{"compound": "LiNbO3-type MgTiO₃", "method": "GGA-PBEsol", "volume of the conventional unit cell (hexagonal axes, Z = 6) [Å³]": 304.7}
{"compound": "Al₄AsSe₃", "space_group": "I4/mmm", "method": "HSE", "volume of the conventional unit cell (Z = 2) [Å³]": 308.4}
{"compound": "AgScSe2", "space_group": "P-421m", "method": "r²SCAN", "volume of the conventional unit cell [Å³]": 175.4, "number of formula units Z": 2}
{"compound": "MgNbGa2", "space_group": "P4/mmm", "method": "r²SCAN", "volume of the conventional unit cell [Å³]": 65.64, "number of atoms in the cell": 4}
{"compound": "C₆H₁₄Fe₂N₄O₄Te₂", "space_group": "P1̄", "method": "PET-OMat-S+D3(BJ) (machine-learned potential)", "volume of the conventional unit cell [Å³]": 383.9, "number of atoms in the cell": 32}
{"compound": "BiAlO3", "space_group": "R3m", "method": "revPBE", "volume of the conventional unit cell (hexagonal axes) [Å³]": 178.9, "number of formula units Z": 3, "volume per atom [Å³]": 11.93}
{"compound": "Sr4Sb3AsH4", "space_group": "Cm", "method": "HSE", "volume of the conventional unit cell [Å³]": 610.1, "number of atoms in the cell": 24, "volume per atom [Å³]": 25.42}
{"compound": "Zr5Ru4Rh", "space_group": "P4/mmm", "method": "r²SCAN", "volume of the conventional unit cell (Z = 1) [Å³]": 173.6}
{"compound": "Sr₂ZnAl₃", "space_group": "Cm", "method": "r²SCAN", "volume of the conventional unit cell [Å³]": 295.8, "number of formula units Z": 2, "volume per atom [Å³]": 24.65}
{"compound": "ThRu2", "space_group": "P63/mmc", "method": "GGA-PBEsol", "volume of the conventional unit cell [Å³]": 216.8, "number of formula units Z": 4, "volume per atom [Å³]": 18.07}
{"compound": "In₂Ga₅AlN₈", "space_group": "P3m1", "method": "PET-OMAD-S (machine-learned potential)", "volume of the conventional unit cell [Å³]": 196.2, "number of atoms in the cell": 16, "volume per atom [Å³]": 12.26}
{"compound": "Hg₄Ag₄Pd", "space_group": "I4/mmm", "method": "r²SCAN", "volume of the conventional unit cell [Å³]": 345.5, "number of atoms in the cell": 18, "volume per atom [Å³]": 19.20}
{"compound": "InAlAsSb", "space_group": "P222₁", "method": "rev-vdW-DF2", "volume of the conventional unit cell (8 atoms) [Å³]": 233.5}
{"compound": "Li₄MnVO₈", "space_group": "F4̄3m", "method": "r²SCAN", "volume of the conventional unit cell (56 atoms) [Å³]": 554.4}
{"compound": "TaW", "space_group": "Cmmm", "method": "PET-OMAD-S (machine-learned potential)", "volume of the conventional unit cell (Z = 2) [Å³]": 66.13, "volume per atom [Å³]": 16.53}
{"compound": "Ta4InGa", "space_group": "C2/m", "method": "GGA-PBEsol", "volume of the conventional unit cell (12 atoms) [Å³]": 212.3}
{"compound": "Mg₃P₂", "space_group": "P3̄m1", "method": "PET-MAD-S 1.6 (machine-learned potential)", "volume of the conventional unit cell [Å³]": 96.96, "number of formula units Z": 1}
{"compound": "Ru₃Co₂Ni₃", "space_group": "P4̄m2", "method": "GGA-PBEsol", "volume of the conventional unit cell [Å³]": 92.39, "number of atoms in the cell": 8}
{"compound": "2H-CuGaO2", "space_group": "P63/mmc", "method": "GGA-PBEsol", "volume of the conventional unit cell [Å³]": 87.53, "number of atoms in the cell": 8}
{"compound": "Sb₂S₃", "space_group": "R3̄m", "method": "PBE+D3(BJ)", "volume of the conventional unit cell (hexagonal axes) [Å³]": 352.8, "number of atoms in the cell": 15}
{"compound": "FePd₂Ge₃", "space_group": "Pnma", "method": "r²SCAN", "volume of the conventional unit cell (24 atoms) [Å³]": 367.4, "volume per atom [Å³]": 15.31}
{"compound": "ScMnCo₄", "space_group": "F4̄3m", "method": "r²SCAN", "volume of the conventional unit cell (24 atoms) [Å³]": 311.3, "volume per atom [Å³]": 12.97}
{"compound": "LaZn₃Ge₂", "space_group": "C2/m", "method": "r²SCAN", "volume of the conventional unit cell (Z = 4) [Å³]": 461.0}
{"compound": "Zr₃C₂N", "space_group": "P3̄m1", "method": "r²SCAN", "volume of the conventional unit cell [Å³]": 76.55, "number of formula units Z": 1}